formula; space group; method; result
ZrVGe; P4/nmm; r²SCAN; "imaginary dielectric function ε_2 (interband only) at 0.5 eV 40; imaginary dielectric function ε_2 (interband only) at 0.75 eV 30; imaginary dielectric function ε_2 (interband only) at 1 eV 28; imaginary dielectric function ε_2 (interband only) at 1.25 eV 32; imaginary dielectric function ε_2 (interband only) at 1.5 eV 29; imaginary dielectric function ε_2 (interband only) at 2 eV 22"
tetragonal Pd6ZnBi; P4/mmm; r²SCAN; "imaginary dielectric function ε_2 (interband only) at 3 eV 13; imaginary dielectric function ε_2 (interband only) at 5 eV 5.3"
tetragonal TaCo2Cu; P4/mmm; r²SCAN; "imaginary dielectric function ε_2 (interband only) at 3 eV 29; imaginary dielectric function ε_2 (interband only) at 5 eV 9.3"
tetragonal MgPd7As2; I4/mmm; r²SCAN; "imaginary dielectric function ε_2 (interband only) at 3 eV 12; imaginary dielectric function ε_2 (interband only) at 5 eV 5.2"
tetragonal YPdSb2; P4/nmm; r²SCAN; "imaginary dielectric function ε_2 (interband only) at 0.5 eV 97; imaginary dielectric function ε_2 (interband only) at 0.75 eV 48; imaginary dielectric function ε_2 (interband only) at 1 eV 33; imaginary dielectric function ε_2 (interband only) at 1.25 eV 24; imaginary dielectric function ε_2 (interband only) at 1.5 eV 15; imaginary dielectric function ε_2 (interband only) at 2 eV 9.2"
monoclinic SnBi2Se; P21/m; r2SCAN+rVV10; "imaginary dielectric function ε_2 (interband only) at 0.5 eV 61; imaginary dielectric function ε_2 (interband only) at 0.75 eV 32; imaginary dielectric function ε_2 (interband only) at 1 eV 21; imaginary dielectric function ε_2 (interband only) at 1.25 eV 17; imaginary dielectric function ε_2 (interband only) at 1.5 eV 17; imaginary dielectric function ε_2 (interband only) at 2 eV 14"
tetragonal Y2Ir4GaSi3; P-4m2; r²SCAN; "imaginary dielectric function ε_2 (interband only) at 3 eV 11; imaginary dielectric function ε_2 (interband only) at 5 eV 8.1"
tetragonal ScCoRu2C; P4/mmm; r²SCAN; "imaginary dielectric function ε_2 (interband only) at 0.5 eV 34; imaginary dielectric function ε_2 (interband only) at 0.75 eV 27; imaginary dielectric function ε_2 (interband only) at 1 eV 25; imaginary dielectric function ε_2 (interband only) at 1.25 eV 21; imaginary dielectric function ε_2 (interband only) at 1.5 eV 20; imaginary dielectric function ε_2 (interband only) at 2 eV 23"
Pt8Ga2Sb; C2/m; r²SCAN; "imaginary dielectric function ε_2 (interband only) at 3 eV 14; imaginary dielectric function ε_2 (interband only) at 5 eV 7.8"
cubic YRh4Sn; F-43m; r²SCAN; "imaginary dielectric function ε_2 (interband only) at 0.5 eV 118; imaginary dielectric function ε_2 (interband only) at 0.75 eV 73; imaginary dielectric function ε_2 (interband only) at 1 eV 56; imaginary dielectric function ε_2 (interband only) at 1.25 eV 38; imaginary dielectric function ε_2 (interband only) at 1.5 eV 49; imaginary dielectric function ε_2 (interband only) at 2 eV 28"
Ta4GeB3; P63/mmc; r²SCAN; "imaginary dielectric function ε_2 (interband only) at 0.5 eV 31; imaginary dielectric function ε_2 (interband only) at 0.75 eV 30; imaginary dielectric function ε_2 (interband only) at 1 eV 32; imaginary dielectric function ε_2 (interband only) at 1.25 eV 32; imaginary dielectric function ε_2 (interband only) at 1.5 eV 28; imaginary dielectric function ε_2 (interband only) at 2 eV 17"
Y3RhPd2Sn3; P-62m; r²SCAN; "imaginary dielectric function ε_2 (interband only) at 3 eV 18; imaginary dielectric function ε_2 (interband only) at 5 eV 7.7"
tetragonal ScNb2Pt9; P4/mmm; r²SCAN; "imaginary dielectric function ε_2 (interband only) at 3 eV 34; imaginary dielectric function ε_2 (interband only) at 5 eV 8.3"
Sc4OsCd3; P4/mmm; r²SCAN; "imaginary dielectric function ε_2 (interband only) at 0.5 eV 36; imaginary dielectric function ε_2 (interband only) at 0.75 eV 14; imaginary dielectric function ε_2 (interband only) at 1 eV 12; imaginary dielectric function ε_2 (interband only) at 1.25 eV 11; imaginary dielectric function ε_2 (interband only) at 1.5 eV 13; imaginary dielectric function ε_2 (interband only) at 2 eV 17"
CrRh4; I4/m; r²SCAN; "imaginary dielectric function ε_2 (interband only) at 0.5 eV 105; imaginary dielectric function ε_2 (interband only) at 0.75 eV 67; imaginary dielectric function ε_2 (interband only) at 1 eV 63; imaginary dielectric function ε_2 (interband only) at 1.25 eV 57; imaginary dielectric function ε_2 (interband only) at 1.5 eV 63; imaginary dielectric function ε_2 (interband only) at 2 eV 38"
tetragonal Ca2HfPt4Ga3; P-4m2; r²SCAN; "imaginary dielectric function ε_2 (interband only) at 0.5 eV 78; imaginary dielectric function ε_2 (interband only) at 0.75 eV 60; imaginary dielectric function ε_2 (interband only) at 1 eV 38; imaginary dielectric function ε_2 (interband only) at 1.25 eV 26; imaginary dielectric function ε_2 (interband only) at 1.5 eV 26; imaginary dielectric function ε_2 (interband only) at 2 eV 15"
Hf2Ir2Au; P4/mbm; r²SCAN; "imaginary dielectric function ε_2 (interband only) at 3 eV 13; imaginary dielectric function ε_2 (interband only) at 5 eV 12"
orthorhombic CaMgPtIn; Amm2; r²SCAN; "imaginary dielectric function ε_2 (interband only) at 3 eV 13; imaginary dielectric function ε_2 (interband only) at 5 eV 3.4"
monoclinic La6AuAs5; C2/m; r2SCAN+rVV10; "imaginary dielectric function ε_2 (interband only) at 0.5 eV 24; imaginary dielectric function ε_2 (interband only) at 0.75 eV 10; imaginary dielectric function ε_2 (interband only) at 1 eV 11; imaginary dielectric function ε_2 (interband only) at 1.25 eV 5.3; imaginary dielectric function ε_2 (interband only) at 1.5 eV 6.0; imaginary dielectric function ε_2 (interband only) at 2 eV 13"
orthorhombic URe2; -; r²SCAN; "imaginary dielectric function ε_2 (interband only) at 3 eV 24; imaginary dielectric function ε_2 (interband only) at 5 eV 15"
rhombohedral MgPd6Au8; R-3; r²SCAN; "imaginary dielectric function ε_2 (interband only) at 3 eV 12; imaginary dielectric function ε_2 (interband only) at 5 eV 4.2"
rhombohedral Hf2InC; R3m; r²SCAN; "imaginary dielectric function ε_2 (interband only) at 3 eV 14; imaginary dielectric function ε_2 (interband only) at 5 eV 9.2"
tetragonal Ti5MnGa2; I4/mmm; r²SCAN; "imaginary dielectric function ε_2 (interband only) at 0.5 eV 40; imaginary dielectric function ε_2 (interband only) at 0.75 eV 43; imaginary dielectric function ε_2 (interband only) at 1 eV 36; imaginary dielectric function ε_2 (interband only) at 1.25 eV 32; imaginary dielectric function ε_2 (interband only) at 1.5 eV 30; imaginary dielectric function ε_2 (interband only) at 2 eV 22"
tetragonal ordered Mg2In2.5Ga0.5; P4/mmm; r²SCAN; "imaginary dielectric function ε_2 (interband only) at 0.5 eV 126; imaginary dielectric function ε_2 (interband only) at 0.75 eV 57; imaginary dielectric function ε_2 (interband only) at 1 eV 57; imaginary dielectric function ε_2 (interband only) at 1.25 eV 42; imaginary dielectric function ε_2 (interband only) at 1.5 eV 42; imaginary dielectric function ε_2 (interband only) at 2 eV 19"
tetragonal Hf2RhSi2; P4/mbm; r²SCAN; "imaginary dielectric function ε_2 (interband only) at 3 eV 20; imaginary dielectric function ε_2 (interband only) at 5 eV 11"
Na2HgPb; F-43m; r²SCAN; "imaginary dielectric function ε_2 (interband only) at 3 eV 13; imaginary dielectric function ε_2 (interband only) at 5 eV 2.8"
orthorhombic ordered W0.375Mo0.625; Pmm2; r²SCAN; "imaginary dielectric function ε_2 (interband only) at 0.5 eV 22; imaginary dielectric function ε_2 (interband only) at 0.75 eV 24; imaginary dielectric function ε_2 (interband only) at 1 eV 21; imaginary dielectric function ε_2 (interband only) at 1.25 eV 19; imaginary dielectric function ε_2 (interband only) at 1.5 eV 21; imaginary dielectric function ε_2 (interband only) at 2 eV 29"
orthorhombic AgAl2; Pmmn; r²SCAN; "imaginary dielectric function ε_2 (interband only) at 3 eV 12; imaginary dielectric function ε_2 (interband only) at 5 eV 2.7"
Ba2PtBiN; P4/mmm; r2SCAN+rVV10; "imaginary dielectric function ε_2 (interband only) at 0.5 eV 3.2; imaginary dielectric function ε_2 (interband only) at 0.75 eV 3.5; imaginary dielectric function ε_2 (interband only) at 1 eV 3.7; imaginary dielectric function ε_2 (interband only) at 1.25 eV 4.2; imaginary dielectric function ε_2 (interband only) at 1.5 eV 6.4; imaginary dielectric function ε_2 (interband only) at 2 eV 5.1"
Ag8Zn2Al; C2/m; r²SCAN; "imaginary dielectric function ε_2 (interband only) at 0.5 eV 56; imaginary dielectric function ε_2 (interband only) at 0.75 eV 44; imaginary dielectric function ε_2 (interband only) at 1 eV 24; imaginary dielectric function ε_2 (interband only) at 1.25 eV 9.5; imaginary dielectric function ε_2 (interband only) at 1.5 eV 5.1; imaginary dielectric function ε_2 (interband only) at 2 eV 3.5"
CuMg3O4; Pm-3m; r²SCAN; "imaginary dielectric function ε_2 (interband only) at 0.5 eV 8.6; imaginary dielectric function ε_2 (interband only) at 0.75 eV 18; imaginary dielectric function ε_2 (interband only) at 1 eV 6.6; imaginary dielectric function ε_2 (interband only) at 1.25 eV 2.6; imaginary dielectric function ε_2 (interband only) at 1.5 eV 1.5; imaginary dielectric function ε_2 (interband only) at 2 eV 0.56"
Pd5Cu2Au; I4/mmm; r²SCAN; "imaginary dielectric function ε_2 (interband only) at 3 eV 9.1; imaginary dielectric function ε_2 (interband only) at 5 eV 5.2"